Ba2NbVO6 in I4/mmm by r2SCAN+U → ab-plane effective electron mass 0.44 m₀